Q: What does DFT (PBEsol) give for ordered Sn0.25Si0.75 (#115) (+1.5% biaxial strain in the (001) plane, other dimensions held) (remark: doubtful: the gap is so narrow that the bands may be inverted)?
A: The hole mass (harmonic mean over directions) is 0.151 m_e.

Q: What does WC give for rocksalt calcium sulfide (+1.2% uniaxial strain along [001])?
A: The hole mass (harmonic mean over directions) is 0.476 m_e.

Q: What does r²SCAN+D3(BJ) give for alpha-LiAlO2 (R-3m)?
A: The hole mass (harmonic mean over directions) is 1.752 m_e.

Q: What does optB88-vdW give for ordered In0.5Al0.5P (#115)?
A: The hole mass (harmonic mean over directions) is 0.239 m_e.

Task: estimate the DFT-LDA result for ordered Sc0.5In0.5N (#160) (at 5 GPa).
Answer: hole mass (harmonic mean over directions) 0.942 m_e

Task: estimate the revPBE result for CaZn2As2 (P-3m1).
Answer: hole mass (harmonic mean over directions) 0.159 m_e

Q: What does PBE+U give for TiVO4 (#11) (remark: doubtful)?
A: The hole mass (harmonic mean over directions) is 5.309 m_e.

Q: What does DFT-LDA give for ordered In0.25Al0.75As (#160)?
A: The hole mass (harmonic mean over directions) is 0.191 m_e.